{"compound": "a-O₀.₆Ga₀.₄", "system": "Nb_{Ga}, mean over sites", "method": "HSE", "remark": "this method failed its lab check; a learned potential made the glass", "effective electron–electron correlation energy U (charge state +1) [eV]": 0.76}
{"compound": "a-Al₀.₅N₀.₅", "system": "vanadium on the aluminum site, mean over sites", "method": "HSE", "remark": "this method failed its lab check in oxides; a learned potential made the glass", "effective electron–electron correlation energy U (charge state +1) [eV]": 0.97, "effective electron–electron correlation energy U (charge state 0) [eV]": 1.82}
{"compound": "amorphous ZrO2", "system": "interstitial Cl, mean over sites", "method": "HSE", "remark": "this method failed its lab check; a learned potential made the glass", "effective electron–electron correlation energy U (charge state 0) [eV]": -0.82}
{"compound": "a-O₀.₄₅₄₅Si₀.₃₆₃₆N₀.₁₈₁₈", "system": "Ni_{Si}, mean over sites", "method": "HSE", "remark": "this method failed its lab check in oxides; a learned potential made the glass; HSE06 spreads holes too much in silica; only 2 of 6 sites gave a value", "effective electron–electron correlation energy U (charge state -1) [eV]": 2.69}